First-principles data

r2SCAN+U predicts that Sr3Cr(BO3)3 [R-3, no. 148] has an rms displacement of Sr along c at 298 K of 0.078 angstrom, an rms vibrational amplitude of strontium in a direction perpendicular to c at 298 K of 0.079 angstrom, an rms displacement of Cr along c at 298 K of 0.059 angstrom, an rms vibrational amplitude of chromium in a direction perpendicular to c at 298 K of 0.064 angstrom, an rms displacement of B along c at 298 K of 0.070 angstrom and an rms vibrational amplitude of boron in a direction perpendicular to c at 298 K of 0.074 angstrom.
r2SCAN+U gives SrV2O5 [Pmmn, no. 59] a √⟨u_a²⟩ of O at 298 K of 0.087 angstrom, an rms displacement of O along the b axis at 298 K of 0.088 angstrom and an rms displacement of O along c at 298 K of 0.106 angstrom.
r2SCAN meta-GGA gives CrOSe [C2/m, no. 12] a √⟨u_a²⟩ of Cr at 298 K of 0.070 angstrom, an rms displacement of Cr along the b axis at 298 K of 0.071 angstrom, an rms displacement of Cr along c at 298 K of 0.061 angstrom, a √⟨u_a²⟩ of O at 298 K of 0.078 angstrom, an rms displacement of O along the b axis at 298 K of 0.080 angstrom and an rms displacement of O along c at 298 K of 0.063 angstrom.
r2SCAN meta-GGA predicts that ScAlO3 perovskite [Pnma, no. 62] has a √⟨u_a²⟩ of Sc at 298 K of 0.056 angstrom, an rms displacement of Sc along the b axis at 298 K of 0.067 angstrom, an rms displacement of Sc along c at 298 K of 0.062 angstrom, a √⟨u_a²⟩ of Al at 298 K of 0.055 angstrom, an rms displacement of Al along the b axis at 298 K of 0.056 angstrom and an rms displacement of Al along c at 298 K of 0.056 angstrom.